{"formula": "CoN", "sg": "Fm-3m", "xc": "r²SCAN", "unit cell volume (8 atoms) [Å³]": 62.95}
{"formula": "cubic ReO₃", "sg": "Pm3̄m, no. 221", "xc": "optB88-vdW", "unit cell volume (Z = 1) [Å³]": 53.20, "volume per atom [Å³]": 13.30}
{"formula": "K₂Mg₃SiP₄", "sg": "Ibam, no. 72", "xc": "HSE", "unit cell volume (Z = 4) [Å³]": 983.2}
{"formula": "Li₂SiF₆", "sg": "P3̄1m, no. 162", "xc": "r²SCAN", "unit cell volume [Å³]": 81.00, "number of formula units Z": 1}
{"formula": "La₃Cu", "sg": "Pnma, no. 62", "xc": "GGA-PBEsol", "unit cell volume [Å³]": 466.6, "number of formula units Z": 4, "volume per atom [Å³]": 29.16}
{"formula": "ZnCN2", "sg": "I-42d", "xc": "GGA-PBE", "unit cell volume (Z = 8) [Å³]": 438.1, "volume per atom [Å³]": 13.69}
{"formula": "KTlH2Cl4", "sg": "I422", "xc": "B3LYP", "unit cell volume [Å³]": 424.8, "number of atoms in the cell": 16, "volume per atom [Å³]": 26.55}
{"formula": "K3ReO2(CN)4", "sg": "P-1", "xc": "r²SCAN", "unit cell volume (14 atoms) [Å³]": 268.1}
{"formula": "In3GaP4", "sg": "Pmm2", "xc": "r²SCAN+D4", "unit cell volume [Å³]": 192.3, "number of atoms in the cell": 8}
{"formula": "W₂IrB₆", "sg": "Cmcm, no. 63", "xc": "GGA-PBE", "unit cell volume [Å³]": 340.2, "number of formula units Z": 4}
{"formula": "NaAgF₄", "sg": "I4/mcm, no. 140", "xc": "r²SCAN", "unit cell volume (24 atoms) [Å³]": 316.1, "volume per atom [Å³]": 13.17}
{"formula": "In₃Bi₃Se₃S₅", "sg": "P1, no. 1", "xc": "PET-OMAD-S (machine-learned potential)", "unit cell volume (Z = 1) [Å³]": 387.2}